MoTiNb₂ (Fm-3m, #225) / HSE06 / cell volume V 268.5 Å³ / number of formula units Z 4
TiPd2Zn (I4/mmm) / r²SCAN / cell volume V (Z = 2) 116.2 Å³
Ga₄Bi₂O₉ (Pbam, #55) / PBEsol / cell volume V (Z = 2) 390.6 Å³
Zn₄Au₄La₂MgLi (C2/m, #12) / PBEsol / cell volume V (Z = 2) 467.4 Å³ / volume per atom 19.47 Å³
BiTl₄ (P-3m1, #164) / HISS / cell volume V (Z = 1) 150.8 Å³
BeNa₂GeCl₆ (R3, #146) / MACE-MPA-0 (machine-learned potential) / cell volume V (hexagonal axes, Z = 3) 812.0 Å³
Hg₂Cd₃Se₂Te₃ (R3m, #160) / BEEF-vdW / cell volume V (hexagonal axes) 1048 Å³ / number of formula units Z 3
GdS₂ (P2₁/c, #14) / r²SCAN / cell volume V 248.9 Å³ / number of formula units Z 4 / volume per atom 20.74 Å³
Zr4Cu2O (Fd-3m) / r²SCAN / cell volume V (Z = 16) 1848 Å³
FeClF₂ (P42₁2, #90) / r2SCAN+rVV10 / cell volume V 133.0 Å³ / number of formula units Z 2
AgPS (I-4, #82) / r2SCANh / cell volume V 591.6 Å³ / number of atoms in the cell 24
Cd₂PbSe₂S (Cm, #8) / PBEsol / cell volume V (12 atoms) 359.0 Å³ / volume per atom 29.92 Å³
TiZr₂MoN₄ (Cmmm, #65) / PBEsol / cell volume V (Z = 2) 171.5 Å³
Al₂GeSe (I-42d, #122) / r²SCAN / cell volume V (Z = 4) 379.2 Å³
Al₃In₄N₂P₅ (R3m, #160) / GFN1-xTB (tight binding) / cell volume V (hexagonal axes) 908.4 Å³ / number of formula units Z 3
PtNiGeSi (Pmn2₁, #31) / r²SCAN / cell volume V 114.3 Å³ / number of atoms in the cell 8
Ta₄GeC₂ (Cmcm, #63) / r²SCAN / cell volume V (28 atoms) 383.9 Å³
InSbSe₂Te (R3m, #160) / PBE+D3(BJ) / cell volume V (hexagonal axes, 15 atoms) 411.1 Å³
LaNiB (Pbam) / r²SCAN / cell volume V (Z = 4) 200.3 Å³ / volume per atom 16.69 Å³
K2SrPbSi2O7 (P3) / PBEsol / cell volume V (13 atoms) 217.8 Å³
Y7LuC3N (R3m) / r²SCAN / cell volume V (hexagonal axes) 798.7 Å³ / number of formula units Z 3 / volume per atom 22.19 Å³
Ag2SnSSe2 (Cmc21) / PET-OMat-S (machine-learned potential) / cell volume V 656.7 Å³ / number of atoms in the cell 24 / volume per atom 27.36 Å³
GaNbHfC (P-3m1, #164) / PBEsol / cell volume V 120.1 Å³ / number of formula units Z 2 / volume per atom 15.01 Å³
Ta (Im-3m, #229) / PBEsol / cell volume V 35.33 Å³ / number of atoms in the cell 2
Au₂SbSe (R-3m, #166) / PET-MAD-S 1.6 (machine-learned potential) / cell volume V (hexagonal axes, 12 atoms) 262.1 Å³
WRb₂O₄ (C2/m, #12) / r²SCAN / cell volume V 572.0 Å³ / number of atoms in the cell 28 / volume per atom 20.43 Å³
PdRa₂TeO₆ (C2/m, #12) / r²SCAN / cell volume V (40 atoms) 625.2 Å³
SrMg5Sn2O (Cm) / SevenNet-l3i5 (machine-learned potential) / cell volume V 386.3 Å³ / number of atoms in the cell 18
WCeSr₂S₆ (P4/mmm, #123) / SevenNet-0 (machine-learned potential) / cell volume V (10 atoms) 256.9 Å³
Y₆P₅As (C2/m, #12) / PET-OMAD-S (machine-learned potential) / cell volume V (Z = 2) 535.0 Å³
ScAlSi₂O₇ (C2, #5) / PBEsol / cell volume V 229.1 Å³ / number of atoms in the cell 22
In₃Ru (P4₂/mnm, #136) / PET-OMat-S (machine-learned potential) / cell volume V 369.7 Å³ / number of formula units Z 4